Simulation summary

We ran r2SCAN on CaPt<sub>2</sub>B (P6<sub>2</sub>22) (remark: metallic, and in good metals electrons carry most of the heat) and found that its bulk modulus divided by modulus of rigidity is 3.24, its longitudinal sound velocity is 4.26 km/s, its transverse sound velocity is 1.99 km/s, its average speed of sound is 2.24 km/s, its θ<sub>D</sub> is 264 K and its κ<sub>ph</sub>,min is 0.72 W/(m·K).
We ran r2SCAN on Sc<sub>2</sub>Cu<sub>2</sub>Al (P4/mbm) (remark: metallic, and in good metals electrons carry most of the heat) and found that its bulk modulus divided by modulus of rigidity is 2.31, its longitudinal sound velocity is 5.71 km/s, its transverse sound velocity is 2.99 km/s, its average speed of sound is 3.34 km/s, its θ<sub>D</sub> is 388 K and its κ<sub>ph</sub>,min is 0.98 W/(m·K).
We ran r2SCAN on BaSr<sub>2</sub>RhO<sub>6</sub> (P2<sub>1</sub>/c) and found that its bulk modulus divided by modulus of rigidity is 2.56, its longitudinal sound velocity is 5.15 km/s, its transverse sound velocity is 2.61 km/s, its average speed of sound is 2.93 km/s, its θ<sub>D</sub> is 350 K and its κ<sub>ph</sub>,min is 0.93 W/(m·K).
We ran r²SCAN+rVV10 on Co<sub>2</sub>MnSe<sub>6</sub> (C2/m) (remark: metallic, and in good metals electrons carry most of the heat) and found that its bulk modulus divided by modulus of rigidity is 2.68, its longitudinal sound velocity is 3.39 km/s, its transverse sound velocity is 1.69 km/s, its average speed of sound is 1.90 km/s, its θ<sub>D</sub> is 211 K and its κ<sub>ph</sub>,min is 0.52 W/(m·K).